DFT results

aluminum thiophosphate (AlPS₄) (P4̄2c) | r2SCAN+rVV10 | conventional cell volume 289.1 Å³ | number of atoms in the cell 12
rock-salt ScSb (Fm-3m) | LDA | conventional cell volume 190.4 Å³ | number of formula units Z 4 | volume per atom 23.80 Å³
LaIr₂B₂N (Fmmm) | PBEsol | conventional cell volume 301.8 Å³ | number of formula units Z 4
ScZrPSe (R3m) | LDA | conventional cell volume (hexagonal axes) 223.5 Å³ | number of formula units Z 3